Calculated properties

MgGaF5 (space group C2221), F vacancy, site 8c at 0.2 0.1 1.0
functional: r2SCAN with HSE06 band edges
remark: further charges may be stable
emission width at 300 K (hole capture at charge 0): 0.93 eV

Al2Sn(BO3)2F2 (space group I41/amd), In on Sn's site
functional: r2SCAN with HSE06 band edges
emission width at 300 K (electron capture at charge 0): 0.71 eV

tetragonal BaMo4O8(PO4)2 (space group I-42m, No. 121), native Ba interstitial
functional: r2SCAN with HSE06 band edges
remark: further charges may be stable
emission width at 300 K (hole capture at charge +1): 0.39 eV

3C-SiC (space group F-43m, No. 216), Ca incorporated on the Si sublattice
functional: DD-RSH-CAM
emission width at 300 K (electron capture at charge +1): 0.43 eV

Ge4Se3S (space group P-1), F on Se's site, site 2i at 0.3 0.81 0.85
functional: r2SCAN+rVV10 with HSE06 band edges
emission width at 300 K (hole capture at charge -1): 0.24 eV

tetragonal AlVO4 (space group I-4, No. 82), N incorporated on the O sublattice
functional: r2SCAN with HSE06 band edges
emission width at 300 K (hole capture at charge -1): 0.73 eV

cubic Sc2O3 (space group Ia-3, No. 206), F incorporated on the O sublattice
functional: DD-RSH-CAM
emission width at 300 K (hole capture at charge 0): 0.74 eV

orthorhombic CaB4O7 (space group Pmn2_1, No. 31), B monovacancy, site 4b at 0.25 0.82 0.02
functional: r2SCAN with HSE06 band edges
remark: further charges may be stable
emission width at 300 K (electron capture at charge -2): 0.91 eV

Sr6YAl(BO3)6 (space group R-3), O vacancy, site 18f at 0.01 0.26 0.2
functional: r2SCAN with HSE06 band edges
emission width at 300 K (hole capture at charge 0): 0.85 eV

trigonal BiI3 (space group P-31m, No. 162), Cr incorporated on the Bi sublattice
functional: r2SCAN+rVV10 with HSE06 band edges
emission width at 300 K (hole capture at charge -1): 0.43 eV

rhombohedral double perovskite Ba2BiSbO6, N incorporated on the O sublattice
functional: r2SCAN with HSE06 band edges
emission width at 300 K (electron capture at charge 0): 0.48 eV

monoclinic Cu2Al2TeS3 (space group C2, No. 5), S monovacancy, site 4c at 0.25 0.28 0.74
functional: r2SCAN with HSE06 band edges
remark: further charges may be stable
emission width at 300 K (hole capture at charge -1): 0.27 eV

tetragonal SrMoO4, Cl incorporated on the O sublattice
functional: r2SCAN with HSE06 band edges
emission width at 300 K (hole capture at charge 0): 0.65 eV

orthorhombic NaTa3O8 (space group Ibam, No. 72), N incorporated on the O sublattice, site 16k at 0.19 0.36 0.3
functional: r2SCAN with HSE06 band edges
remark: further charges may be stable
emission width at 300 K (electron capture at charge 0): 0.65 eV

tetragonal ordered Sr0.8Ca0.2O (space group I4/m, No. 87), Cr incorporated on the Ca sublattice
functional: r2SCAN with HSE06 band edges
remark: further charges may be stable
emission width at 300 K (electron capture at charge +2): 0.80 eV

Ca3Al2Si3O12 garnet, Li incorporated on the Ca sublattice
functional: r2SCAN with HSE06 band edges
remark: further charges may be stable
emission width at 300 K (electron capture at charge 0): 0.81 eV